1. cubic SnPtHf [F-43m]: PBE formation enthalpy -0.96 eV per atom
2. rhombohedral MgCaLi2F6 [R3]: PBEsol formation enthalpy -3.40 eV per atom
3. FeNiPt2 [P4/mmm]: r2SCAN formation enthalpy -0.23 eV per atom
4. tetragonal BeSrAsF [P4/nmm]: r2SCAN formation enthalpy -2.09 eV per atom
5. monoclinic Rh48W23Si [Pm]: PBEsol formation enthalpy -0.29 eV per atom
6. NaCl-type barium selenide: r2SCAN formation enthalpy -2.39 eV per atom; vs expt.: formation enthalpy = -364 kJ/mol (cubic)
7. Hf2RhIn [P4/mmm]: r2SCAN formation enthalpy -0.53 eV per atom
8. trigonal CdSb2 [P-3m1]: LDA (remark: doubtful: it includes the strain energy of another functional's geometry) formation enthalpy 0.09 eV per atom
9. orthorhombic AlNiZr2 [Pmm2]: optB86b-vdW formation enthalpy -0.33 eV per atom
10. monoclinic Ga4SeS3 [Cm]: MACE-MPA-0+D3(BJ) (machine-learned potential) formation enthalpy -0.69 eV per atom
11. AgAuSn2Se4 [Fmm2]: r2SCAN+rVV10 formation enthalpy -0.18 eV per atom
12. Ca3Ag(CO3)4 [C2]: r2SCAN formation enthalpy -2.01 eV per atom
13. NaAg2BiBr6 [R3]: PET-OMat-S (machine-learned potential) formation enthalpy -0.87 eV per atom
14. tetragonal Cd2K2TlRbO4 [P4mm], 1 + 1 superlattice: PBEsol formation enthalpy -0.97 eV per atom
15. monoclinic PdRh2RuLa8 [P2/m]: r2SCAN formation enthalpy -0.49 eV per atom
16. monoclinic MoTaRhO7 [Cc]: r2SCAN+rVV10 formation enthalpy -2.17 eV per atom